Formula; Space group; Method; Paramagnet's gap by DMFT [eV]; Mass enhancement by DMFT; Electronic heat capacity coefficient γ by DMFT, per formula unit [mJ/(mol K²)]; Largest instantaneous local moment along one axis by DMFT [μB]; Paramagnet's largest lasting local moment along one axis by DMFT [μB]
La2Co2Cl; P-6m2, #187; PBEsol+DMFT at 600 K with a fixed double counting, paramagnetic; 0.0; 1.4; 18.4; 1.49; 0.3